1. potassium calcium bromide in Cmcm, biaxially strained by -0.75% in the (001) plane: DD-r2SCANH calculated band gap 7.4 eV
2. RbBa$_{2}$SbO in P4/mmm: ωB97X calculated band gap 4.6 eV
3. BaSn(BO$_{3}$)$_{2}$ in R$\bar{3}$: HSE06 calculated band gap 5.7 eV
4. Ba$_{2}$LaRhO$_{6}$ in C2/m: HSE06 calculated band gap 1.2 eV
5. Cs2LiAlAsP in Cmce: HSE06 calculated band gap 2.0 eV
6. MnFe$_{2}$Ni$_{3}$ in Amm2, (110) slab, 7.4 Å thick film: HSE06 calculated band gap 0.0 eV
7. imiterite Ag$_{2}$HgS$_{2}$: HSE12s calculated band gap 1.6 eV
8. ordered CuGa$_{0.5}$Al$_{0.5}$S$_{2}$ in I$\bar{4}$: HSE06 calculated band gap 2.6 eV